Simulation summary

compound	space group	theory	result
Zn3SSe2	P3m1	DFT-PBEsol	cell volume V (Z = 2) 255.9 Å³; volume per atom 21.33 Å³
SrCoGe2O6	P-31m	r²SCAN+U	unit cell volume (10 atoms) 127.2 Å³
In2HfF6	P-3m1	r²SCAN+rVV10	unit cell volume 155.8 Å³; number of atoms in the cell 9; volume per atom 17.31 Å³
orthorhombic Pt3Mg3Ga2	No. 25	DFT-PBE	volume of the unit cell (8 atoms) 131.1 Å³; volume per atom 16.39 Å³
Al2ZnO4 spinel	No. 227	MACE-MPA-0 (machine-learned potential)	cell volume V 547.0 Å³; number of formula units Z 8
Sc4MnCo6Si	P-3m1	r²SCAN+rVV10	unit-cell volume (12 atoms) 160.3 Å³
tetragonal RhPtAl2	No. 123	DFT-PBEsol	volume of the conventional unit cell 54.93 Å³; number of formula units Z 1; volume per atom 13.73 Å³
orthorhombic Sr2CdSb2	No. 36	vdW-DF-cx	volume of the conventional unit cell (20 atoms) 657.1 Å³